crystal & space group & method & result \\
\hline
iridium nickel gallium carbide Ir$_2$Ni$_4$Ga$_2$C & #123 & DFT (r2SCAN) & volume of the conventional unit cell (9 atoms) 106.5 Å³ \\
Ba2UZnO6 & Fm-3m & PBEsol+SOC & cell volume 580.0 Å³; number of formula units Z 4 \\
zirconium niobium aluminum carbide ZrNbAlC & #164 & r2SCAN+rVV10+SOC & volume of the unit cell 126.7 Å³; number of formula units Z 2 \\
nickel hafnium oxide NiHf$_2$O$_6$ & #60 & r2SCAN+U & volume of the conventional unit cell (36 atoms) 380.5 Å³ \\
KAsTeO6 & Imma & DFT (r2SCAN) & unit cell volume 465.1 Å³; number of atoms in the cell 36; volume per atom 12.92 Å³ \\
CoCu intermetallic & #221 & DFT-PBEsol & cell volume 21.72 Å³; number of atoms in the cell 2 \\
yttrium aluminum selenide YAlSe$_3$ & #156 & DFT (LDA) & unit cell volume (5 atoms) 126.8 Å³ \\
yttrium cobalt bromide YCoBr & #164 & r2SCAN+rVV10 & cell volume (Z = 2) 141.8 Å³ \\